Simulation summary

DFT (r2SCAN) predicts that intermetallic CaLaAl (space group P63/mmc) has a unit-cell volume of 181.3 Å³, a number of formula units Z of 2 and a volume per atom of 30.22 Å³. MACE-MPA-0 (machine-learned potential) predicts that cubic Laves phase ZrFe2 has a unit cell volume (Z = 8) of 353.0 Å³. BEEF-vdW predicts that BeAg2SnTe4 (space group I-4) has a unit cell volume of 508.7 Å³, a number of formula units Z of 2 and a volume per atom of 31.80 Å³. DFT (r2SCAN) predicts that NiO (space group R-3m) has a unit cell volume (hexagonal axes, Z = 3) of 54.10 Å³ and a volume per atom of 9.016 Å³.